crystal & space group & case & method & remark & result \\
\hline
orthorhombic CaPbSn2S4 & #74 & - & DFT (LDA) & doubtful: it includes the strain energy of another functional's geometry & E_f -1.11 eV per atom \\
RbLi3Hg4Br12 & R32 & - & r2SCAN+rVV10 & - & mean atoms-in-molecules (AIM) charge on Rb 0.87 e; mean atoms-in-molecules (AIM) charge on Li 0.91 e; mean atoms-in-molecules (AIM) charge on Hg 0.70 e; mean atoms-in-molecules (AIM) charge on Br -0.53 e \\
rhombohedral HgIn4P4S & #160 & Hg(In) center, 3a (0, 0, 0.6), allowed μi giving the lowest defect ΔHf & r2SCAN+rVV10 with HSE06 band edges & - & defect formation energy ΔHD,q (q = +1, EF = EV) 1.70 eV; defect formation energy ΔHD,q (q = 0, EF = EV) 1.41 eV; defect formation energy ΔHD,q (q = -1, EF = EV) 1.45 eV \\
rhombohedral Hf2Co3Ru & #166 & - & r2SCAN with spin–orbit coupling & - & spin magnetization μ₀M 0.57 T \\
tetragonal MgRuNi2C & #123 & - & OFR2 & - & calculated bandgap energy 0.00 eV \\
monoclinic TlPt(SO4)2 & #12 & - & DFT (r2SCAN) & - & E_f -1.14 eV per atom \\
monoclinic HgAuBi2As2 & #6 & - & DFT-PBEsol & without LO-TO splitting & highest-frequency Γ mode without LO–TO splitting 148 cm-1 \\
Sc3IrGe3 & Cmcm & - & DFT (r2SCAN) & - & density of states at the Fermi energy 0.66 per eV per atom \\
C13H8N2O5 & P-1 & - & r2SCAN+rVV10 & - & average volume per atom 9.8 Å^3/atom \\
Na3CoCl6 & P-1 & - & r2SCAN+U & - & magnetization M 0.00 μB/atom \\
orthorhombic LaIrIn2 & #63 & - & DFT (LDA) & - & DOS within ~0.4 eV of EF 0.524 states/eV per atom \\
orthorhombic PrNiGe2 (001) surface & #63 & top layer PrNiGe2, then PrNiGe2 & DFT (r2SCAN) & - & surface energy per unit area 1.12 J m⁻² \\
C14H13PS & P21 & - & r2SCAN+rVV10 & - & shear modulus 5.0 GPa; Young modulus 12.9 GPa; Poisson's ratio 0.29; density 1.38 g/cm3; B 10.3 GPa; universal elastic anisotropy (AU) 0.81 \\
CaLaFeWO6 & P1 & - & r2SCAN+U & - & hole effective mass at 21° from the b axis 1.4 m_0; valence-band hole effective mass at an angle of 21° to the reciprocal axis a* 4.8 m_0 \\
monoclinic Rb8ZrMo6O24 (11-1) surface & #12 & top layer a half-occupied layer of O, then O, from the bulk band edges & hybrid DFT (HSE06) & - & surface ionization potential (IP) 6.93 eV \\
orthorhombic Mo2NbSnS8 & #38 & -0.8% axial strain in the [001] direction & rVV10 & - & average volume per atom 20.4 Å^3/atom \\